Simulation summary

formula, symmetry, theory, states at the Fermi level [per eV per atom]
hexagonal PRhTa, "P6̄2m, No. 189", r²SCAN, 0.38
orthorhombic In₂PdPt₂ZnZr₃, "Amm2, No. 38", r²SCAN, 0.29
Zr2VS4, C2/m, r²SCAN, 0.35
hexagonal Ag₅Se, "P6̄2m, No. 189", r²SCAN, 0.18
CoRh2Ga3, P4/mmm, r²SCAN, 0.28
ScHfFeRh, P4mm, r²SCAN, 0.28
tetragonal Au₄PtZn₅, "P4/mmm, No. 123", r²SCAN, 0.26
tetragonal Au₂MgPd, "I4̄m2, No. 119", r²SCAN, 0.23